[r2SCAN] Pt₂Sc₂Ca [I4/mmm]: unscreened plasma energy of free electrons = 3.47 eV, least unscreened plasma energy over polarisations = 3.19 eV, lowest plasmon = 10.93 eV, plasmonic quality −ε1/ε2 at 633 nm = 0.25, sunlight absorbed by an opaque piece = 48 %, daylight through a 10 nm film = 39 %